| crystal | symmetry | case | expt. | method | result |
|---|---|---|---|---|---|
| ScLa2Ca | R-3m | - | - | r²SCAN | nearest neighbours (La–Sc) 3.42 Å; nearest neighbours (Ca–Ca) 3.66 Å |
| Ru2SrSiP | I4mm | - | - | PBEsol | resistivity at 300 K 19.6 μΩ cm |
| Y3ZnAl3 | C2/m | - | - | r²SCAN | shear modulus 47.2 GPa; Young's modulus 116 GPa; Poisson ratio 0.22; density 4.21 g/cm³; hydrostatic bulk modulus 69.8 GPa; universal anisotropy index 0.26 |
| ZnInAsSe | R3m | - | - | HSE06 with spin–orbit coupling | undoped conductivity over relaxation time (a, 600 K) 0.00043 ×10¹⁸ per Ω m s; undoped conductivity over relaxation time (a, 900 K) 0.015 ×10¹⁸ per Ω m s; undoped conductivity over relaxation time (c, 600 K) 0.00030 ×10¹⁸ per Ω m s; undoped conductivity over relaxation time (c, 900 K) 0.011 ×10¹⁸ per Ω m s |
| Ti2MnC2H | P4/nmm | - | - | r²SCAN | magnetic moment 0.60 μB/atom |
| GaZn3Ca3 | C2/m | - | - | r²SCAN | resistivity times mean free path along worst axis 39.9 ×10⁻¹⁶ Ω m² |
| C7H8CuIN2O | P-1 | - | - | r2SCAN with spin–orbit coupling | valence spin splitting 0.00 meV; valence spin splitting coefficient α 0.00 eV Å; conduction spin splitting 0.00 meV; conduction spin splitting coefficient α 0.00 eV Å |
| (010)-oriented SnHf2Y surface | Cmcm | outermost layer Y, subsurface Sn | - | r²SCAN | outer atoms move out from slab middle (Y) -0.12 Å |
| α-MnTe | P63/mmc | temp. 300 K | thermal conductivity 0.013 W/(cm K), or 1.3 W/(m K) (298 K, stoichiometric) | r2SCAN+rVV10 | lattice thermal conductivity (a) 1.8 W/(m K); lattice thermal conductivity (b) 1.8 W/(m K); lattice thermal conductivity (c) 2.9 W/(m K) |
| ordered Ta2W0.5Mo2.5 | P4/mmm | neutral tantalum vacancy defect (site 2 of 2), calculated in a cell of 40 atoms | - | r²SCAN | mean outward shift of the defect site's first shell of neighbours -0.036 Å; largest shift of a host atom 0.040 Å |
| Cs2CoPd2S4 | Fmmm | - | - | r2SCAN+rVV10 | magnetic moment 0.00 μB/atom |
| P-3m1 Ge2Sb2Te5(0001) on P43212 ZnP2(001) | - | - | - | r2SCAN+rVV10 with HSE06 band edges | valence offset (film less substrate) 0.561 eV; conduction offset (film less substrate) -1.23 eV |
| K3CrP2O8 | C2/m | - | - | HSE06 | calculated band gap 5.00 eV |
| RhAlF6 | R-3 | - | - | r²SCAN | lowest optical phonon at the zone centre (negative if imaginary) 170.7 cm⁻¹; mean electronic relative permittivity 2.688; long-wavelength refractive index (mean over directions) 1.639; birefringence (extraordinary less ordinary index) 0.035 |
| K4NpS5 | I4/m | - | - | r2SCAN+rVV10 | nearest neighbours (Np–S) 2.50 Å; nearest neighbours (K–S) 3.00 Å |
| MnCr5V6 | Immm | - | - | r²SCAN | electrons per atom (filled shells, V 3d) 3.9; band centre from the Fermi level (filled shells, V 3d) -1.60 eV; electrons per atom (filled shells, Cr 3d) 5.2; band centre from the Fermi level (filled shells, Cr 3d) -1.61 eV; electrons per atom (filled shells, Mn 3d) 5.9; band centre from the Fermi level (filled shells, Mn 3d) -2.04 eV |